r2SCAN+rVV10 run on CNS2F5 in P-1 finished: electron DOS effective mass = 8.5 m₀, effective DOS Nc (T = 300 K) = 6.2e+20 per cm³, splitting between the lowest and second-lowest conduction bands = 0.03 eV, effective mass (holes) = 10 m₀, hole density-of-states effective mass = 11 m₀, valence-band effective DOS at 300 K = 8.9e+20 per cm³
r2SCAN+rVV10 run on Li2CaGeBr6 in C2/c finished: electron DOS effective mass = 5.2 m₀, effective DOS Nc (T = 300 K) = 2.9e+20 per cm³, splitting between the lowest and second-lowest conduction bands = 0.08 eV, effective mass (holes) = 2.9 m₀, hole density-of-states effective mass = 4.9 m₀, valence-band effective DOS at 300 K = 2.7e+20 per cm³
r2SCAN+rVV10 run on C18H6Ca3O12 in R-3 finished: electron DOS effective mass = 16 m₀, effective DOS Nc (T = 300 K) = 1.6e+21 per cm³, splitting between the lowest and second-lowest conduction bands = 0.00 eV, effective mass (holes) = 48 m₀, hole density-of-states effective mass = 27 m₀, valence-band effective DOS at 300 K = 3.5e+21 per cm³
r²SCAN run on Sm6TcO12 in R-3 finished: electron DOS effective mass = 6.1 m₀, effective DOS Nc (T = 300 K) = 3.8e+20 per cm³, separation between the lowest conduction band and the next one of the same spin = 0.00 eV, separation between the spin-up and spin-down conduction band minima = 0.40 eV, effective mass (holes) = 8.8 m₀, hole density-of-states effective mass = 12 m₀